{"formula": "Ti4TaAl5", "sg": "P4/mmm", "case": "+1.6% biaxial strain in the (001) plane", "xc": "r2SCAN", "lattice strain Δd/d_0 of the (001) planes [%]": -1.429}